Computed values

Fe1 Li3 Ni5 O9 (C2/m) | r2SCAN+U, harmonic, at constant volume | vibrational heat capacity Cv at 298 K from r2SCAN+U harmonic phonons: 353 J/(mol K)